First-principles data

We ran r²SCAN on danburite (CaSi2B2O8) (T = 300 K) and found that its median mean free path of heat-carrying phonons is 37 nm, its median speed of heat-carrying phonons is 4.2 km/s and its median τ of heat-carrying phonons is 8.6 ps. We ran r²SCAN on monoclinic strontium palladium iridium oxide (Sr2PdIrO6) (space group C2/m, no. 12) (T = 300 K) and found that its median mean free path of heat-carrying phonons is 42 nm, its median speed of heat-carrying phonons is 2.8 km/s and its median τ of heat-carrying phonons is 14 ps. When monoclinic lithium calcium aluminum nitride (LiCaAlN2) (space group P2_1/c, no. 14) (T = 300 K) is calculated with r²SCAN, the median mean free path of heat-carrying phonons is 53 nm, the median speed of heat-carrying phonons is 5.4 km/s and the median τ of heat-carrying phonons is 9.3 ps. We ran r2SCAN+rVV10 on orthorhombic silicon monotelluride (SiTe) (space group Cmc2_1, no. 36) (T = 300 K) and found that its median mean free path of heat-carrying phonons is 28 nm, its median speed of heat-carrying phonons is 2.1 km/s and its median τ of heat-carrying phonons is 15 ps. We ran r²SCAN on BiRhSe (space group P213) (at 600 K) and found that its median mean free path of heat-carrying phonons is 48 nm, its median speed of heat-carrying phonons is 2.2 km/s and its median τ of heat-carrying phonons is 20 ps. When Zn2TeSe (space group R3m) (at 600 K) is calculated with r2SCAN+rVV10, the median mean free path of heat-carrying phonons is 46 nm, the median speed of heat-carrying phonons is 2.1 km/s and the median τ of heat-carrying phonons is 23 ps. We ran r2SCAN+rVV10 on rhombohedral platinum(IV) selenide (PtSe2) (space group R-3m, no. 166) (T = 300 K) and found that its median mean free path of heat-carrying phonons is 200 nm, its median speed of heat-carrying phonons is 2.5 km/s and its median τ of heat-carrying phonons is 55 ps. We ran r²SCAN on tetragonal zinc gallium aluminum selenide (ZnGaAlSe4) (space group I-4, no. 82) (T = 300 K) and found that its median mean free path of heat-carrying phonons is 110 nm, its median speed of heat-carrying phonons is 2.2 km/s and its median τ of heat-carrying phonons is 47 ps. We ran r²SCAN on orthorhombic dicalcium stannide (Ca2Sn) (space group Pnma, no. 62) (T = 600 K) and found that its median mean free path of heat-carrying phonons is 6.4 nm, its median speed of heat-carrying phonons is 2.0 km/s and its median τ of heat-carrying phonons is 2.9 ps. When rhombohedral magnesium cobalt iron oxide (MgCoFe4O8) (space group R3m, no. 160) (T = 600 K) is calculated with r2SCAN+U, the median mean free path of heat-carrying phonons is 57 nm, the median speed of heat-carrying phonons is 3.9 km/s and the median τ of heat-carrying phonons is 13 ps. When monoclinic Ba3Al10GeO20 (space group C2/m, no. 12) (T = 600 K) is calculated with r²SCAN, the median mean free path of heat-carrying phonons is 27 nm, the median speed of heat-carrying phonons is 3.2 km/s and the median τ of heat-carrying phonons is 7.9 ps. We ran r2SCAN+U on trigonal MnPdTeO6 (space group P-31c, no. 163) (T = 600 K) and found that its median mean free path of heat-carrying phonons is 19 nm, its median speed of heat-carrying phonons is 3.0 km/s and its median τ of heat-carrying phonons is 6.2 ps. When rhombohedral lanthanum uranium oxide (La6UO12) (space group R-3, no. 148) (T = 600 K) is calculated with r²SCAN, the median mean free path of heat-carrying phonons is 20 nm, the median speed of heat-carrying phonons is 2.7 km/s and the median τ of heat-carrying phonons is 7.2 ps. We ran r²SCAN on CuCrSnS4 (space group Imma) (at 300 K) and found that its median mean free path of heat-carrying phonons is 190 nm, its median speed of heat-carrying phonons is 2.9 km/s and its median τ of heat-carrying phonons is 50 ps. We ran r2SCAN+rVV10 on rhombohedral cesium lutetium sulfide (CsLuS2) (space group R-3m, no. 166) (T = 300 K) and found that its median mean free path of heat-carrying phonons is 29 nm, its median speed of heat-carrying phonons is 1.9 km/s and its median τ of heat-carrying phonons is 15 ps. When Cu2HgSnTe2Se2 (space group C2) (at 300 K) is calculated with r2SCAN+rVV10, the median mean free path of heat-carrying phonons is 57 nm, the median speed of heat-carrying phonons is 1.7 km/s and the median τ of heat-carrying phonons is 36 ps.